HfTe3 [No. 11] / rev-vdW-DF2 / total spin moment per formula unit: 0.00 μB
Bi2SiTeO8 [No. 2] / r2SCAN+rVV10 / total spin moment per formula unit: 0.00 μB